DFT results

[the relaxation of a second structure type (r²SCAN)] half-Heusler ScPdBi: change in DFT band gap on transformation to the PbFCl-type structure = -0.25 eV, volume change on transformation to the PbFCl-type structure = -4.2 %